Calculated properties

r²SCAN+U run on Cu6In5AlO12 (No. 162) finished: bulk modulus = 145 GPa
MACE-MPA-0 (machine-learned potential) run on GaAl5N5P (No. 156) finished: shear modulus (Hill average) = 77.27 GPa, Young's modulus (Hill average) = 197.8 GPa, elastic constant C11 = 257.6 GPa, elastic constant C12 = 99.14 GPa, elastic constant C13 = 93.08 GPa, elastic constant C33 = 263.5 GPa
DFT (r2SCAN) run on TiNb2Ge (No. 63) finished: colour CIELAB (L*) = 79, colour CIELAB (a*) = 1, colour CIELAB (b*) = 5, colour CIELAB (C*) = 5
hybrid DFT (HSE06) run on Ca(LuxAl1−x)2O4 (x = 0.375) (No. 62), random alloy finished: calculated band gap with spin-orbit coupling = 5.58 eV, calculated gap bowing = 2.00 eV, bowing with spin-orbit coupling = 2.44 eV
r²SCAN+U shifted to the HSE06 gap run on CrTa2O5N (No. 65) finished: refractive index at 589 nm (along a) = 2.58, refractive index at 589 nm (along b) = 2.26, refractive index at 589 nm (along c) = 2.63
DFT (r2SCAN) run on Zr2Co6C (No. 225) finished: plasma frequency = 2.40 eV, rms Fermi velocity = 2.96 ×10⁵ m/s, resistivity times mean free path = 26.9 ×10⁻¹⁶ Ω m², spin polarisation of current = -74 %
r²SCAN with HSE06 band edges run on AgCuGeSe3 (No. 9), Mg replacing Cu, in the growth environment that most promotes this defect (remark: further charges may be stable) finished: formation energy with Fermi level in mid gap = 0.28 eV
r²SCAN+U+rVV10 run on Ba2CoBr6 (No. 14) finished: mean Bader charge (Ba) = 1.57 e, mean Bader charge (Co) = 1.13 e, mean Bader charge (Br) = -0.71 e
PET-OMat-S (machine-learned potential) run on CaMg6Sc (No. 187) finished: lowest optical phonon at the zone centre (negative if imaginary) = 88.07 cm⁻¹
DFT (r2SCAN) run on CuMgRhF6 (P42nm) finished: mean Bader charge (Cu) = 1.05 e, mean Bader charge (Mg) = 1.80 e, mean Bader charge (Rh) = 1.56 e, mean Bader charge (F) = -0.73 e
DFT (r2SCAN) run on Hf4GeSiC2 (No. 187) finished: nearest neighbours (Hf–C) = 2.27 Å, nearest neighbours (Hf–Si) = 2.80 Å, nearest neighbours (Hf–Ge) = 2.84 Å
r²SCAN with HSE06 band edges run on Ga2SiS (No. 122), Gd replacing Ga (remark: 4f levels left out) finished: transition level above valence band (0/-1) = 2.02 eV
PET-OMat-S (machine-learned potential) run on Y2Fe4SnSi3 (No. 38) (remark: without LO-TO splitting) finished: highest zone-center phonon = 396 cm⁻¹
DFT (r2SCAN) run on RbNdW2O8 (C2/c), at 600 K finished: frequency below which heat is carried in 100 nm grains (50%) = 59 cm-1, frequency below which heat is carried in 100 nm grains (90%) = 454 cm-1
DFT (r2SCAN) run on a-(Al2O3)0.248(MgO)0.411(Ta2O5)0.17(SiO2)0.17 (remark: a learned potential made the glass) finished: formation energy = -3.006 eV/atom
DFT (r2SCAN) run on Ru5PtGa6 (No. 71) finished: colour CIELAB (L*) = 70, colour CIELAB (a*) = -6, colour CIELAB (b*) = -3, colour CIELAB (C*) = 7